First-principles data

BiSe2 [R-3m] was studied in r2SCAN+D3(BJ), where its unit cell volume (hexagonal axes, Z = 6) equals 493.4 Å³.